Calculated properties

According to r²SCAN, Ta6Nb3Ru (P2_1/m) has a Ta 5d PDOS at EF (states/eV/Ta atom) of 0.96, a Nb 4d PDOS at EF (states/eV/Nb atom) of 1.03 and a Ru 4d PDOS at EF (states/eV/Ru atom) of 0.40.
At the r²SCAN level, MgZr4S8 (C2/m) shows a Zr 4d PDOS at EF (states/eV/Zr atom) of 0.94 and a S 3p PDOS at EF (states/eV/S atom) of 0.11.
At the r²SCAN level, MgZr5 (P4/mmm) shows a Zr 4d PDOS at EF (states/eV/Zr atom) of 1.15.
According to r²SCAN, Ir2AuZn8 (Cmmm) has an Ir 5d PDOS at EF (states/eV/Ir atom) of 0.58, an Au 5d PDOS at EF (states/eV/Au atom) of 0.042 and a Zn 3d PDOS at EF (states/eV/Zn atom) of 0.009.
According to r²SCAN, Y4Cu3In (R-3m) has an Y 4d PDOS at EF (states/eV/Y atom) of 0.83, a Cu 3d PDOS at EF (states/eV/Cu atom) of 0.11, an In 5s PDOS at EF (states/eV/In atom) of 0.021 and an In 5p PDOS at EF (states/eV/In atom) of 0.52.
According to r²SCAN, Y4Cu3Ga (Pmm2) has an Y 4d PDOS at EF (states/eV/Y atom) of 0.99, a Cu 3d PDOS at EF (states/eV/Cu atom) of 0.074, a Ga 4s PDOS at EF (states/eV/Ga atom) of 0.021 and a Ga 4p PDOS at EF (states/eV/Ga atom) of 0.64.
At the r²SCAN level, Y3CuGe3 (C2/m) shows an Y 4d PDOS at EF (states/eV/Y atom) of 0.53, a Cu 3d PDOS at EF (states/eV/Cu atom) of 0.078, a Ge 4s PDOS at EF (states/eV/Ge atom) of 0.012 and a Ge 4p PDOS at EF (states/eV/Ge atom) of 0.16.
At the r²SCAN+rVV10 level, K3Ce2ThSe6 (C2/m) shows a Ce 5d PDOS at EF (states/eV/Ce atom) of 0.81, a Ce 4f PDOS at EF (states/eV/Ce atom) of 2.26, a Th 6d PDOS at EF (states/eV/Th atom) of 0.94, a Th 5f PDOS at EF (states/eV/Th atom) of 0.28 and a Se 4p PDOS at EF (states/eV/Se atom) of 0.048.
At the r²SCAN level, BaIn6Ga2 (P4/mmm) shows a Ba 5d PDOS at EF (states/eV/Ba atom) of 0.62, an In 5s PDOS at EF (states/eV/In atom) of 0.16, an In 5p PDOS at EF (states/eV/In atom) of 0.30, a Ga 4s PDOS at EF (states/eV/Ga atom) of 0.043 and a Ga 4p PDOS at EF (states/eV/Ga atom) of 0.39.
According to r²SCAN, La3Zn4Sn4 (C2/m) has a La 5d PDOS at EF (states/eV/La atom) of 0.62, a La 4f PDOS at EF (states/eV/La atom) of 0.083, a Zn 3d PDOS at EF (states/eV/Zn atom) of 0.008, a Sn 5s PDOS at EF (states/eV/Sn atom) of 0.011 and a Sn 5p PDOS at EF (states/eV/Sn atom) of 0.18.
According to r²SCAN, Mg2ZrTa3N6 (C2/m) has a Zr 4d PDOS at EF (states/eV/Zr atom) of 0.30, a Ta 5d PDOS at EF (states/eV/Ta atom) of 0.69 and a N 2p PDOS at EF (states/eV/N atom) of 0.11.
At the r²SCAN+rVV10 level, NiSnTe4 (P2/m) shows a Ni 3d PDOS at EF (states/eV/Ni atom) of 0.37, a Sn 5s PDOS at EF (states/eV/Sn atom) of 0.16, a Sn 5p PDOS at EF (states/eV/Sn atom) of 0.066, a Te 5s PDOS at EF (states/eV/Te atom) of 0.013 and a Te 5p PDOS at EF (states/eV/Te atom) of 0.38.